Calculated properties

## Pt(001) coating on PbWO4(001)
r²SCAN+rVV10 results
remark: this method failed a lab check: a work of adhesion's change between two substrates
ideal work of separation (W_sep): 0.84 J/m²
Wad (capped at 2γ_metal): 0.84 J/m²
equilibrium wetting angle θeq: 132 deg

## rhombohedral KSmS2(10-14)/rhombohedral LiRhO2(10-14)
r²SCAN+rVV10 results
separation work: 1.11 J/m²
shortest distance across the interface: 2.41 Å
interfacial dipole shift: -0.37 eV

## cubic LaSe(100)/cubic SiGe(110)
r²SCAN+rVV10 results
remark: this method failed a lab check: work of separation
separation work: 1.60 J/m²

## tetragonal Ta2Se(001)/fcc Cu(111), fit 3
r²SCAN+rVV10 results
separation work: 0.902 J/m²
shortest distance across the interface: 2.46 Å
work function difference (film minus the substrate): -1.07 eV

## orthorhombic Zr2Se(100)/monoclinic ZrSe3(001)
r²SCAN+rVV10 results
remark: this method failed a lab check: work of separation
separation work: 1.76 J/m²

## Pnma CaSnO3(010) on Pnma Mg2SiO4(101)
r²SCAN+rVV10 results
separation work: 2.70 J/m²
shortest distance across the interface: 2.00 Å
interfacial dipole shift: 0.95 eV

## hexagonal Cr2AlC(0001)/β-W(110)
r²SCAN+rVV10 results
separation work: 5.49 J/m²
shortest distance across the interface: 2.49 Å
work function difference (film minus the substrate): -0.152 eV

## Cu(001) coating on N-terminated tungsten carbide-structured TaN(10−12)
r²SCAN+rVV10 results
ideal work of separation (W_sep): 2.07 J/m²
Wad (capped at 2γ_metal): 2.07 J/m²
equilibrium wetting angle θeq: 89 deg
equilibrium interface separation deq: 1.61 Å

## orthorhombic CsO(011)/cubic SrTiO3(110)
r²SCAN+rVV10 results
separation work: 0.34 J/m²
shortest distance across the interface: 3.12 Å
interfacial dipole shift: -2.16 eV

## Ag(111) coating on N-terminated Ta2N(0001)
r²SCAN+rVV10 results
ideal work of separation (W_sep): 1.33 J/m²
Wad (capped at 2γ_metal): 1.33 J/m²
equilibrium wetting angle θeq: 85.6 deg
equilibrium interface separation deq: 1.99 Å

## Be(0001) coating on MgF2(100)
r²SCAN+rVV10 results
remark: this method failed a lab check: a work of adhesion's change between two substrates
ideal work of separation (W_sep): 0.20 J/m²
Wad (capped at 2γ_metal): 0.20 J/m²
equilibrium wetting angle θeq: 154 deg